Simulation summary

Within LDA, alpha-gallium phosphate is found to have a conventional cell volume of 221.6 Å³, a number of atoms in the cell of 18 and a volume per atom of 12.31 Å³.
Within r2SCAN, O6RuVY [#53] is found to have a conventional cell volume of 878.4 Å³ and a number of atoms in the cell of 72.
STeZr [#164] was studied in r²SCAN+rVV10, where its conventional cell volume equals 159.7 Å³ and its number of formula units Z equals 2.
Within PET-MAD-S 1.6 (machine-learned potential), Si5GeN8 [Cc] is found to have a conventional cell volume (56 atoms) of 599.7 Å³ and a volume per atom of 10.71 Å³.
InSc2BSb4 [P-4m2] was studied in PBEsol, where its conventional cell volume equals 234.6 Å³ and its number of atoms in the cell equals 8.
Within r2SCAN, Br9Mo2Rb3 [#160] is found to have a conventional cell volume (hexagonal axes) of 1367 Å³ and a number of atoms in the cell of 42.
Ir4SiZn3 [#139] was studied in vdW-DF-cx, where its conventional cell volume (Z = 2) equals 212.4 Å³ and its volume per atom equals 13.27 Å³.
Within r2SCAN, Al8CoSc2 [#123] is found to have a conventional cell volume of 180.0 Å³ and a number of atoms in the cell of 11.
Ca2ZnH6 [P42/mnm] was studied in HSEsol, where its conventional cell volume equals 225.4 Å³ and its number of formula units Z equals 2.
stishovite (silica) was studied in PBE, where its conventional cell volume equals 48.24 Å³, its number of formula units Z equals 2 and its volume per atom equals 8.039 Å³.
Within r²SCAN-L, CdNiPbRu [#216] is found to have a conventional cell volume of 270.9 Å³ and a number of atoms in the cell of 16.
Within Stillinger-Weber (force field), Cd2Zn4SeS5 [P1] is found to have a conventional cell volume of 263.7 Å³ and a number of formula units Z of 1.
antifluorite magnesium germanide was studied in r2SCAN, where its conventional cell volume equals 257.8 Å³ and its number of formula units Z equals 4.
GdBiTe3 [R3m] was studied in r²SCAN+rVV10, where its conventional cell volume (hexagonal axes, Z = 3) equals 523.2 Å³ and its volume per atom equals 34.88 Å³.
Within PBE, BGa3In4N8 [#6] is found to have a conventional cell volume of 208.4 Å³ and a number of formula units Z of 1.
Within r2SCAN, Al2AuRbTe4 [#15] is found to have a conventional cell volume of 4934 Å³ and a number of formula units Z of 16.
AlC5Si2Ta3 [#8] was studied in PBEsol, where its conventional cell volume (Z = 2) equals 234.1 Å³.
Within PBE0, ZrSiO4 [I41/amd] is found to have a conventional cell volume of 261.1 Å³, a number of atoms in the cell of 24 and a volume per atom of 10.88 Å³.
Within SCAN, platinum digermanide [#225] is found to have a conventional cell volume of 210.0 Å³, a number of atoms in the cell of 12 and a volume per atom of 17.50 Å³.
Within SOGGA11, strontium gallate [#227] is found to have a conventional cell volume of 724.7 Å³ and a number of atoms in the cell of 56.
U2GeN2 [P-3m1] was studied in PBE, where its conventional cell volume (5 atoms) equals 86.20 Å³ and its volume per atom equals 17.24 Å³.
Within LDA, AlCdGaSe4 [#82] is found to have a conventional cell volume (14 atoms) of 344.0 Å³.
CdS3TeZn3 [#25] was studied in PET-OMat-S (machine-learned potential), where its conventional cell volume equals 190.8 Å³ and its number of formula units Z equals 1.
AuBa2Sb [#166] was studied in PET-OMAD-S (machine-learned potential), where its conventional cell volume (hexagonal axes) equals 402.9 Å³, its number of atoms in the cell equals 12 and its volume per atom equals 33.58 Å³.